tetragonal B2LaOs2 (I4/mmm) was studied in r2SCAN, where its volume of the conventional unit cell (Z = 2) equals 164.4 Å³.